{"compound": "ordered Hf0.5Zr0.5O2", "space_group": "Pc", "system": "defect pair of aluminum at the hafnium position and lanthanum at the hafnium position, ordered mixed crystal", "method": "HSE06 hybrid DFT", "remark": "the host may rearrange around Al_Hf–La_Hf(0)", "metastable (0/1−) defect level above the top of the valence band [eV]": 1.87, "metastable (0/1−) defect level below the bottom of the conduction band [eV]": 3.71}
{"compound": "GaN (gallium(III) nitride)", "system": "defect pair of cadmium at the gallium position and lithium at the gallium position", "method": "HSE06 hybrid DFT", "metastable (1−/2−) defect level above the top of the valence band [eV]": 1.01, "metastable (1−/2−) defect level below the bottom of the conduction band [eV]": 2.19}
{"compound": "alpha-aluminium oxide", "system": "defect pair of zinc at the aluminum position and a hydrogen interstitial defect", "method": "r2SCAN meta-GGA", "metastable (0/1−) defect level above the top of the valence band [eV]": 5.82, "metastable (1−/2−) defect level above the top of the valence band [eV]": 4.55}
{"compound": "monoclinic hafnium dioxide", "space_group": "P21/c", "system": "defect pair of silicon at the hafnium position and a lithium interstitial defect", "method": "r2SCAN meta-GGA", "metastable (1+/0) defect level above the top of the valence band [eV]": 3.89, "metastable (0/1−) defect level above the top of the valence band [eV]": 3.76}